Simulation summary

Task: estimate the r2SCAN result for ZnNb3Se6 (space group P6322, No. 182).
Answer: atomic volume 20.7 Å^3/atom

Task: estimate the r2SCAN result for Na2BaPu2O7 (space group I4/mmm, No. 139).
Answer: magnetic moment per atom 0.00 Bohr magnetons per atom

Task: estimate the r2SCAN+U result for ZnCoF6 (space group R-3) (remark: without LO-TO splitting).
Answer: highest Γ-point phonon frequency 615 1/cm

Q: What does HSE06 give for W3Te4Se2 (space group P3m1, No. 156)?
A: The calculated smallest direct gap is 0.68 eV, the calculated E_gap with SO coupling is 0.39 eV and the calculated lowest direct bandgap including spin-orbit interaction is 0.39 eV.